DFT results

rhombohedral HfNi₆InGa₆ (space group R3̄m, No. 166) was studied in r²SCAN+rVV10, where its net moment equals 0.00 μB per formula unit.

monoclinic Cs₂BaSrH₆ (space group P2₁/c, No. 14) was studied in r2SCAN meta-GGA, where its net moment equals 0.00 μB per formula unit.

Within r2SCAN meta-GGA, trigonal Ca₂MgGeS₄ (space group P3m1, No. 156) is found to have a net moment of 0.00 μB per formula unit.

Within r2SCAN meta-GGA, rhombohedral CuFe₃O₆ (space group R3̄, No. 148) is found to have a net moment of 3.0 μB per formula unit.

Within r²SCAN+rVV10, wurtzite MgSe (space group P63mc) is found to have a net moment of 0.00 μB per formula unit.

monoclinic LaGaTe₂ (space group P2₁/m, No. 11) was studied in r2SCAN meta-GGA, where its net moment equals 0.00 μB per formula unit.

Within r²SCAN+U+rVV10, tetragonal KMnHCl₂ (space group P4/mmm, No. 123) is found to have a net moment of 0.00 μB per formula unit.

Within DFT (PBEsol), CdCl2-type CoCl2 (space group R-3m) (remark: other calculations of this phase find no net moment) is found to have a net moment of 3.0 μB per formula unit.

Ni2P (space group P-62m) was studied in r²SCAN+rVV10, where its net moment equals 0.00 μB per formula unit.

Ag35Se (space group P-6m2) was studied in r2SCAN meta-GGA, where its net moment equals 0.00 μB per formula unit.

Within r2SCAN meta-GGA, tetragonal Ti₅Cu₄As₄ (space group I4/m, No. 87) is found to have a net moment of 0.00 μB per formula unit.

Within HSE06+D3, AgAlSeS (space group Cc) is found to have a net moment of 0.00 μB per formula unit.

Ni5As (space group Cmmm) was studied in rev-vdW-DF2, where its net moment equals 0.35 μB per formula unit.

hexagonal ReSeTe (space group P6̄m2, No. 187) was studied in rVV10, where its net moment equals 0.29 μB per formula unit.

Within DFT-LDA, cubic Fe₇Co (space group Im3̄m, No. 229) is found to have a net moment of 16.26 μB per formula unit.

monoclinic Mg₇ZnGa₁₆Te₁₆Se₁₆ (space group C2, No. 5) was studied in HSEsol, where its net moment equals 0.00 μB per formula unit.

Within r2SCAN meta-GGA, quaternary Heusler CrFeCoAl is found to have a net moment of 1.99 μB per formula unit.

Within revPBE, RbOs2O6 (space group Fd-3m) is found to have a net moment of 0.00 μB per formula unit.

monoclinic BiNi₂TiO₆ (space group P2₁, No. 4) was studied in r²SCAN+U+rVV10, where its net moment equals 0.00 μB per formula unit.

Within r2SCAN meta-GGA, tetragonal OsIr (space group P4/mmm, No. 123) is found to have a net moment of 0.00 μB per formula unit.

orthorhombic VReO₃F₂ (space group Cmcm, No. 63) was studied in PBE+U (remark: another spin order may be lower), where its net moment equals 2.04 μB per formula unit.

orthorhombic YAl (space group Cmcm, No. 63) was studied in r²SCAN+rVV10 (remark: the magnetic order is undecided), where its net moment equals 0.4 μB per formula unit.

Within DFT-LDA, L12 MnNi₃ (space group Pm3̄m, No. 221) is found to have a net moment of 4.78 μB per formula unit.

Within DFT (PBEsol), monoclinic Fe₅Ni₃ (space group C2, No. 5) (remark: another spin order may be lower) is found to have a net moment of 14.13 μB per formula unit.